DFT results

Compound & Symmetry & Method & Result \\
\hline
YScAu$_{2}$Ge$_{2}$ & P3m1 & PET-MAD-S 1.6 (machine-learned potential) & unit cell volume 118.7 Å³; number of formula units Z 1; volume per atom 19.78 Å³ \\
ZrAlN$_{2}$ & I4$_{1}$/amd & SG4 & unit cell volume 165.3 Å³; number of atoms in the cell 16 \\
Mg$_{3}$TiPd$_{4}$ & P4/mmm & HSE & unit cell volume (Z = 1) 127.9 Å³ \\
NaGaAlSnAs3 & R3m & r²SCAN & unit cell volume (hexagonal axes) 524.6 Å³; number of atoms in the cell 21; volume per atom 24.98 Å³ \\